Simulation summary

r2SCAN+rVV10 shifted to the HSE06 gap predicts that monoclinic Be2ICl3 (Cm, No. 8) has an E_onset (direct absorption, α = 1/μm) of 6.64 eV, a calculated absorption threshold measured from the band-gap energy of 0.14 eV, an E_onset (direct absorption, α = 10/μm) of 6.95 eV, a direct absorption coefficient at 589 nm of 0.00 per μm and an ideal solar cell efficiency for a 0.5 μm thick absorber with direct absorption only of 0.0 %.
r2SCAN+rVV10 and r2SCAN gives SrMg2BiSb (P3m1) a wavenumber of the most intense infrared band of 210 cm^-1, an infrared intensity IIR of the strongest IR-active phonon of 707 km/mol, a total integrated IR intensity of 1260 km/mol and a largest ωLO among the polar modes of 257 cm^-1.
r2SCAN predicts that orthorhombic TiGeO4 (Cmmm, No. 65) (temperature: 300) has a c-axis κ_lat at 300 K from first-principles Boltzmann transport (r²SCAN) of 28.32 W/m-K.
r2SCAN + SOC gives AsSe2 (C2/m) (remark: The undoped crystal's own electrons and holes change the coefficient by 10 μV/K or more up to 10¹⁹ per cm³ at 900 K, and the second set's often at heavier doping and lower temperature too. Those values hang on the gap, and on giving electrons and holes the same relaxation time. r2SCAN usually makes a gap too narrow. HSE06 gives these bands a gap of 1.06 eV) an intrinsic Seebeck coefficient at 600 K with DOS scattering of 193 uV/K and an intrinsic Seebeck coefficient at 900 K with DOS scattering of 160 uV/K.
r2SCAN+U gives RbVF4·2H2O (C2/c) an rms displacement u_rms of Rb along [100] at T = 298 K of 0.181 angstrom, a u_rms(Rb) along b at 298 K of 0.143 angstrom, an rms thermal displacement of Rb atoms parallel to c at 298 K of 0.210 angstrom, an rms displacement u_rms of V along [100] at T = 298 K of 0.106 angstrom, a u_rms(V) along b at 298 K of 0.127 angstrom and an rms thermal displacement of V atoms parallel to c at 298 K of 0.119 angstrom.
PBEsol predicts that trigonal LaYSn2Sb2O12 (P31m, No. 157) (+2.25% biaxial strain parallel to (0001)) (remark: doubtful) has a hole effective mass (harmonic mean over directions) of 3.703 m_e.
the study of a defect (r2SCAN, against HSE06's band edges) gives phosphorus on the sulfur site in tetragonal Li2BaGeS4 (I-42m, No. 121) a defect formation energy at mid-gap under the most favorable growth conditions of 1.78 eV and a peak position of the acceptor luminescence band of 1.18 eV.
r2SCAN gives BaZnIn2Ge (Imm2) an average volume of barium atoms by Bader partitioning of 28.2 Å3, an average volume of zinc atoms by Bader partitioning of 21.0 Å3, an average volume of indium atoms by Bader partitioning of 26.7 Å3 and an average volume of germanium atoms by Bader partitioning of 28.0 Å3.
r2SCAN+U+rVV10 gives FeZrI6 (P-31m) an abs(m_spin) on Fe (SOC) of 3.63 Bohr magnetons.
r2SCAN+rVV10 gives orthorhombic C7H5Br2NO (P212121, No. 19) an E_above_hull of 292 meV/atom, a crystal binding energy relative to isolated atoms of 4.87 eV atom⁻¹ and a mass per unit volume of 2.28 g cm⁻³.
In the lab, KAl2(PO4)2F·4H2O (Pba2) shows a density of 2.44 g/cm³ (orthorhombic). r2SCAN+rVV10 gives minyulite (KAl2(PO4)2F·4H2O) an E_above_hull of 0.0 meV/atom, a crystal binding energy relative to isolated atoms of 4.77 eV atom⁻¹ and a mass per unit volume of 2.53 g cm⁻³.
rev-vdW-DF2 gives Lu3ScGe4 (Cm) (-1% biaxial strain in the (010) plane) (remark: doubtful: the average over energy may be far from the value at the Fermi level itself, and can even change the other way) a DOS near EF (about ±0.2 eV) of 0.465 states/eV per atom.
r2SCAN gives orthorhombic Nb5Rh6Ga (Immm, No. 71) a density of states at the Fermi energy of 0.48 per eV per atom.
r2SCAN gives cubic HfCoZnAl (F-43m, No. 216) a shortest Co–Al distance of 2.67 angstrom and a shortest Hf–Zn distance of 2.67 angstrom.
r2SCAN+U gives monoclinic LiGe2MoO6 (C2/c, No. 15) an E_above_hull of 0.0 meV/atom and a mass per unit volume of 4.94 g cm⁻³.
HSE06 gives tetragonal C16H6O10V2 (I4122, No. 98) an electronic part of the relative permittivity (εel) of 2.47, a refractive index of 1.57, a double refraction of 0.361, an electronic zero-frequency reflectivity R(0) of 0.049 and an electronic contribution to the polarizability of 52.4 Å³ per formula unit.